r²SCAN run on monoclinic ordered MgTe0.5Se2.5 (C2/c) finished: volume of the unit cell = 818.8 Å³, number of atoms in the cell = 32
PBEsol run on monoclinic Al1 O4 Ta1 (C2/m) finished: unit-cell volume = 283.3 Å³, number of formula units Z = 4
optB88-vdW run on Zr5WN6 (C2/m) finished: cell volume (24 atoms) = 285.1 Å³
r²SCAN run on C15 LaIr2 finished: conventional cell volume = 456.8 Å³, number of atoms in the cell = 24
r²SCAN run on hexagonal Fe3 Tc1 Zr2 (P6_3/mmc) finished: cell volume (Z = 2) = 184.4 Å³
r2SCAN+rVV10 run on trigonal Mo2 Nb2 S1 Se7 (P3m1) finished: unit cell volume = 253.3 Å³, number of formula units Z = 1
SevenNet-0 (machine-learned potential) run on trigonal Ga2 N2 Nb1 Ti3 (P3m1) finished: unit cell volume (Z = 1) = 108.0 Å³, volume per atom = 13.50 Å³
SevenNet-0 (machine-learned potential) run on TiCo (P4/nmm) finished: unit cell volume (4 atoms) = 53.56 Å³, volume per atom = 13.39 Å³
r2SCAN+D3(BJ) run on monoclinic Bi4 Ge1 Se8 Sn1 (Cm) finished: cell volume = 784.9 Å³, number of formula units Z = 2
r2SCAN+U run on tetragonal F6 Na1 V2 (P4_2nm) finished: cell volume = 222.3 Å³, number of atoms in the cell = 18, volume per atom = 12.35 Å³
HSEsol run on LiTaN2 (R-3m) finished: volume of the conventional unit cell (hexagonal axes) = 122.0 Å³, number of atoms in the cell = 12, volume per atom = 10.17 Å³
HSE06 run on Pb12S10TeSe (C2/m) finished: volume of the conventional unit cell = 1317 Å³, number of atoms in the cell = 48
SevenNet-0 (machine-learned potential) run on cubic perovskite CaFeO3 finished: volume of the conventional unit cell (Z = 1) = 56.64 Å³
HSE06 run on orthorhombic Ag1 Au1 Ca1 Mg1 Zn1 (C222_1) finished: volume of the conventional unit cell (20 atoms) = 435.8 Å³
r2SCAN+rVV10 run on cubic Cr1 Cs2 N4 Si1 (F-43m) finished: volume of the unit cell (32 atoms) = 513.3 Å³, volume per atom = 16.04 Å³
r²SCAN run on tetragonal Al2 Mo1 (P4/mmm) finished: unit-cell volume (3 atoms) = 56.89 Å³
r²SCAN run on orthorhombic Ba2 Pd1 Tl1 (Amm2) finished: conventional cell volume = 293.9 Å³, number of formula units Z = 2
r²SCAN run on rhombohedral Cu1 Sr1 (R-3m) finished: unit cell volume (hexagonal axes, 12 atoms) = 375.0 Å³, volume per atom = 31.25 Å³
PET-OMat-S (machine-learned potential) run on monoclinic Ir1 Ni1 Y2 (P2_1/m) finished: volume of the conventional unit cell (Z = 2) = 168.0 Å³
HSE06 run on monoclinic Cl1 Na1 O2 (C2/c) finished: unit cell volume = 249.2 Å³, number of formula units Z = 4, volume per atom = 15.57 Å³
r²SCAN run on orthorhombic B2 K1 Nb1 O6 (Pmn2_1) finished: cell volume V (20 atoms) = 271.0 Å³
r2SCAN+rVV10 run on orthorhombic S1 Sn1 Sr3 (Pnma) finished: unit cell volume (20 atoms) = 701.6 Å³
PBEsol run on hexagonal Na1 Rb1 Te1 (P-62m) finished: unit cell volume (Z = 3) = 353.5 Å³, volume per atom = 39.27 Å³
LDA run on low cristobalite (SiO2) finished: unit cell volume (Z = 4) = 165.1 Å³
RPBE run on orthorhombic Cs1 Lu7 S11 (Cmce) finished: cell volume V = 4060 Å³, number of formula units Z = 8
SCAN+rVV10 run on orthorhombic Ag1 Y1 (Cmcm) finished: unit cell volume = 192.3 Å³, number of atoms in the cell = 8
r²SCAN run on Er4Ni2CdSn (I4/mcm) finished: volume of the conventional unit cell = 740.8 Å³, number of formula units Z = 4, volume per atom = 23.15 Å³
r2SCAN+D3(BJ) run on monoclinic Ge3 O16 Sn1 Zn8 (Cm) finished: conventional cell volume = 599.7 Å³, number of formula units Z = 2
r²SCAN run on Mn5Si2 (P41212) finished: cell volume V (Z = 8) = 716.2 Å³, volume per atom = 12.79 Å³
PET-OMat-S (machine-learned potential) run on trigonal Pd2 Tl3 (P-3m1) finished: cell volume = 115.5 Å³, number of atoms in the cell = 5
r2SCAN+rVV10 run on monoclinic As1 Ru1 Te1 (P2_1/c) finished: unit cell volume = 236.6 Å³, number of formula units Z = 4
LDA run on rocksalt ZrC finished: unit cell volume = 99.52 Å³, number of formula units Z = 4